rhombohedral BaZn3V2O8(OH)2 (No. 166) by r²SCAN shifted to the HSE06 gap => long-wavelength refractive index 1.95, high-frequency relative permittivity 3.79, optical constant n at 589 nm 1.99, long-wavelength Δn 0.050, birefringence at 589 nm 0.050, Abbe number 31
orthorhombic LaMn2SiN (No. 63) by r2SCAN (remark: doubtful: the gap is so narrow that the bands may be crossed or inverted) => calculated E_gap 0.1 eV
K2CaZn2O4 (C2/m) by r2SCAN => absolute value of the nuclear quadrupole coupling constant of calcium 6.51 MHz, highest Ca NQR frequency 1.38 MHz, EFG Vzz (Zn) -5.93 ×10²¹ V/m², zinc electric field gradient (EFG) asymmetry parameter 0.97, absolute value of the nuclear quadrupole coupling constant of zinc 17.5 MHz, highest Zn NQR frequency 4.65 MHz
orthorhombic NbPd2 (No. 71), W(Nb), 11.1% W-doped by r2SCAN => density of states N(E) averaged over approximately EF ± 0.4 eV 0.591 states/eV per atom
ZnAl2O4 spinel (No. 227), -1% strain applied along the [110] axis by LAK => average electron effective mass 0.38 m_0
cubic Pb2FeBiO6 (No. 225), with the lattice vectors of Ba2FeBiO6 by PBEsol+DMFT => maximum dynamically screened moment of a d shell in the paramagnetic state 3.298 Bohr magnetons, largest instantaneous d-shell magnetic moment 3.512 Bohr magnetons
orthorhombic HfMnSn2 (No. 55), spin-paired calculation by r2SCAN => calculated E_gap 0.0 eV
tetragonal V5W4Zn (No. 123) by r2SCAN => unscreened intraband plasma energy 4.47 eV, smallest principal value of unscreened ħω_p 2.37 eV, lowest plasmon excitation energy 23.00 eV, −ε′/ε″ (633 nm) 0.12, opaque-surface solar absorptance α_sol 37 %, visible light transmission (VLT) through a 10 nm film 20 %
orthorhombic La2Pt8Sb (No. 38) by r2SCAN => unscreened intraband plasma energy 3.33 eV, smallest principal value of unscreened ħω_p 2.62 eV, lowest plasmon excitation energy 12.08 eV, −ε′/ε″ (633 nm) 0.24, opaque-surface solar absorptance α_sol 39 %, visible light transmission (VLT) through a 10 nm film 25 %
orthorhombic Fe5PtPdNi (No. 38) by r2SCAN => magnetic moment 2.0 μ_B/atom
SrWON2 (Pca21), at 300 K by r2SCAN => a-axis κph within one 100 nm crystallite 4.9 W/m-K, phonon thermal conductivity in the b direction inside one 100 nm grain 4.7 W/m-K, c-axis lattice thermal conductivity of a single 100 nm grain 3.9 W/m-K
orthorhombic Zn3SSeTe (No. 44) by PBEsol => transverse wave speed cT in a polycrystalline solid 2.319 km s⁻¹, ΘD (elastic) 271.4 K
tetragonal CrMoO4F (No. 129) by HSE06 => high-frequency relative permittivity 3.82, n 1.95, Δn 0.311, below-bandgap Fresnel reflectance 0.104, electronic polarisability 10.6 Å³ per formula unit
tetragonal Tb2Cu2In (No. 127) by r2SCAN => Tb 5d partial density of states at the Fermi level per eV per Tb atom 1.11, Cu 3d partial density of states at the Fermi level per eV per Cu atom 0.095, In 5s partial density of states at the Fermi level per eV per In atom 0.023, In 5p partial density of states at the Fermi level per eV per In atom 0.55
tetragonal CuHg2AlTe4 (No. 82) by r2SCAN => electronic part of the relative permittivity at the r²SCAN level 11.42
γ-DyH3 by GW (G0W0 from HSE06) (remark: 4f levels left out) => calculated E_gap 1.1 eV
La2Hf2O7(110)/SrMg2As2(0001) junction by r²SCAN+rVV10 with HSE06 band edges => hole barrier from La2Hf2O7 into SrMg2As2 -3.48 eV, electron barrier from SrMg2As2 into La2Hf2O7 0.56 eV
tetragonal NiCu2 (No. 139) by r2SCAN => density of states N(E) averaged over approximately EF ± 0.2 eV 0.596 states/eV per atom, ⟨vF⟩ 4.969 10⁵ m/s
triclinic MgMn2GaO6 (No. 1), at a temperature of 600 K by r²SCAN+U => third-order force as a percentage of the second-order force for classical thermal displacements 21, four-phonon share of heat-carrying phonon scattering in per cent 7, tunnelling contribution as a percentage of thermal conductivity 13
monoclinic Rh3Ir2 (No. 11) by r2SCAN => formation energy 0.0 eV/atom
orthorhombic Y3MoN5 (No. 62) by r2SCAN => density 5.11 g cm⁻³, decomposition energy (negative if stable) 5 meV/atom, cohesive energy Ec 6.15 eV/atom
orthorhombic ScAl3N4 (No. 38), at 10 gigapascals by r2SCAN => average volume per atom 11 Å³/atom
CaMgO2 (Pmmn) by r2SCAN => splitting of the top two valence bands 0.00 eV
B in place of Si at the interface of Mo(110) on 4H-SiC(0001), 1.22×10¹⁴ per cm² by r2SCAN (remark: the reference site may not be converged; a lone dopant may differ; an idealized interface; this method failed its lab check on Si and Ge) => interface segregation energy relative to bulk 4H-SiC -1.28 eV